Simulation summary

| compound | symmetry | case | theory | result |
|---|---|---|---|---|
| Ba3 Cu1 In2 | C2/c, no. 15 | - | DFT (r2SCAN) | energy above hull 70 meV/atom; cohesive energy 2.81 eV/atom; states at Fermi level 0.75 per eV per atom; unenhanced Sommerfeld coefficient 10.62 mJ/(mol K²); density 5.09 g/cm³ |
| CsMoReO7 | Cmc21 | temperature: 300 | PET-MAD, anharmonic (SCPH), at 300 K, on a structure that the potential relaxed and DFT didn't | volume at 300 K by SCPH in a learned potential 16.56 Å³ per atom; vibrational entropy at 300 K by SCPH in a learned potential 249 J/(mol K) |
| ScNi15Zn4 | P4/mmm | - | DFT (r2SCAN) | energy above hull 36 meV/atom; cohesive energy 4.14 eV/atom; states at Fermi level 0.65 per eV per atom; unenhanced Sommerfeld coefficient 30.6 mJ/(mol K²); density 8.72 g/cm³ |
| Ca5 Cu3 | I4/mcm, no. 140 | - | DFT (r2SCAN) | energy above hull 31 meV/atom; cohesive energy 2.82 eV/atom; states at Fermi level 0.58 per eV per atom; unenhanced Sommerfeld coefficient 10.88 mJ/(mol K²); density 3.01 g/cm³ |